DFT results

Cs2AgAlF6 (R-3m)
functional: r2SCAN
total magnetization per formula unit: 0.00 μ_B

InAlO3 (indium aluminum oxide) (P63/mmc)
functional: r2SCANh
total magnetization per formula unit: 0.00 μ_B

L10 NiFe (P4/mmm)
functional: PW91
total magnetization per formula unit: 3.33 μ_B

manganese sulfate (C2/c)
functional: r2SCAN+U
total magnetization per formula unit: 0.00 μ_B

NaNbBr3Cl5 (P1)
functional: r2SCAN+rVV10
total magnetization per formula unit: 0.00 μ_B

manganese(II) chloride (C2/m)
functional: PBE+D2
total magnetization per formula unit: 0.00 μ_B

Na2PtAs2 (Cmcm)
functional: r2SCAN+rVV10
total magnetization per formula unit: 0.00 μ_B

W3VCrN5 (tungsten vanadium chromium nitride) (R3m)
functional: HSE12s
remark: not the ground state
total magnetization per formula unit: 4.73 μ_B